Formula  Space group  Method  Remark  Result
AsGaSZn  R3m, #160  DFT-r2SCAN  -  conventional cell volume (hexagonal axes) 255.2 Å³; number of formula units Z 3
Zn3N2 (trizinc dinitride)  P63/mmc, #194  PET-OMAD-S (machine-learned potential)  -  conventional cell volume (10 atoms) 115.4 Å³
AgFeRh  P4/nmm, #129  MACE-MPA-0 (machine-learned potential)  not the ground state  conventional cell volume 89.50 Å³; number of formula units Z 2; volume per atom 14.92 Å³
CaCu2Ge2  I4/mmm, #139  TM  -  conventional cell volume 168.1 Å³; number of formula units Z 2
Mg2Y3In  P-3m1  r²SCAN+SOC  -  conventional cell volume 162.2 Å³; number of atoms in the cell 6; volume per atom 27.04 Å³
AgTiZr  I4mm, #107  DFT-r2SCAN  -  conventional cell volume 114.9 Å³; number of atoms in the cell 6; volume per atom 19.15 Å³
InNSn2  P63/mmc, #194  MACE-MPA-0 (machine-learned potential)  -  conventional cell volume 174.2 Å³; number of formula units Z 2; volume per atom 21.78 Å³
AsGaInSb  R3m, #160  DFT (LDA)  -  conventional cell volume (hexagonal axes) 333.9 Å³; number of atoms in the cell 12